Simulation summary

tetragonal ZrOS was studied in PET-OMAD-S (machine-learned potential), where its conventional cell volume (6 atoms) equals 80.48 Å³.
orthorhombic Ba3 Ge1 Se5 in Pnma, orthorhombic was studied in r2SCAN+rVV10, where its unit cell volume (Z = 4) equals 1108 Å³.